Calculations on B2Al2NAs2P (P1) with PET-OMat-S (machine-learned potential) yield a transverse speed of sound in a polycrystal of 4.465 km/s and an elastic Debye temperature of 604.6 K.